Simulation summary

ZnSnO3 (zinc metastannate) [C2/m]; PBE; cell volume V (20 atoms) 284.7 Å³; volume per atom 14.24 Å³
TaW6N8 [P63/mmc]; r2SCAN; cell volume V 316.5 Å³; number of atoms in the cell 30; volume per atom 10.55 Å³
cubic SrF2 [Fm-3m]; r2SCAN, at 300 K with vibrations; cell volume V 197.9 Å³; number of atoms in the cell 12
Cd2Zn4S3Te3 [Cm]; r2SCAN; cell volume V (Z = 2) 617.8 Å³
YPt4Al [P63mc]; r2SCAN; cell volume V 203.0 Å³; number of formula units Z 2
Na3LiMo4O12 [Im-3m]; r2SCAN; cell volume V 460.4 Å³; number of atoms in the cell 40
Be2SnPbSb4 [I-4]; HSEsol; cell volume V (16 atoms) 443.0 Å³; volume per atom 27.69 Å³
Ni6AlCu [C2/m]; PBEsol (remark: doubtful: it relaxed to a cell whose proportions differ from the given one's by over 8%); cell volume V 172.1 Å³; number of formula units Z 2; volume per atom 10.75 Å³
Sn3WO6 [P63]; r2SCAN+rVV10; cell volume V (20 atoms) 344.4 Å³; volume per atom 17.22 Å³
Ti4Co3Pd [C2/m]; r2SCAN (remark: doubtful); cell volume V 224.8 Å³; number of atoms in the cell 16
Pb4SO7 [R3]; MACE-MPA-0 (machine-learned potential); cell volume V (hexagonal axes, Z = 3) 516.4 Å³
In4BAsSb4 [R3m]; vdW-DF-cx; cell volume V (hexagonal axes) 925.4 Å³; number of formula units Z 3
Ba8RuAg2 [C2/m]; r2SCAN+rVV10; cell volume V 1065 Å³; number of atoms in the cell 22; volume per atom 48.39 Å³
InAl2N3 [Amm2]; r2SCAN; cell volume V 278.2 Å³; number of formula units Z 4
TiRh2Ga [P4/mmm]; r2SCAN; cell volume V (Z = 1) 56.54 Å³; volume per atom 14.13 Å³
Ca4MnSe5 [I-4]; r2SCAN+rVV10; cell volume V 651.2 Å³; number of formula units Z 2; volume per atom 32.56 Å³
Ga2NSb [P3m1]; PBE; cell volume V (Z = 1) 79.62 Å³; volume per atom 19.91 Å³
Sc2GaAlN4 [R3m]; PBE; cell volume V (hexagonal axes) 248.1 Å³; number of formula units Z 3
Au5Ag2Cu [I4/mmm]; PBEsol; cell volume V 259.9 Å³; number of atoms in the cell 16
In3Ga2Al2As7 [R3m]; r2SCAN; cell volume V (hexagonal axes, Z = 3) 1057 Å³; volume per atom 25.17 Å³
Sr2Cu2CdO2Se2 [I4/mmm]; r2SCAN; cell volume V (18 atoms) 329.3 Å³
RbCdYBr5Cl [P1]; PET-MAD-S 1.6 (machine-learned potential); cell volume V 334.6 Å³; number of formula units Z 1
PtAuF6 [P-1]; r2SCAN; cell volume V (Z = 1) 111.4 Å³
MgFeIr2 [P4/mmm]; r2SCAN; cell volume V 113.0 Å³; number of atoms in the cell 8